Simulation summary

Task: estimate the DFT-LDA result for CsNaPdH2 [I4mm].
Answer: atomic volume 20.1 Å³ per atom

Q: What does r2SCAN+U+rVV10 give for KNa2MnBr6 [P1]?
A: The magnetization M is 0.40 μB per atom.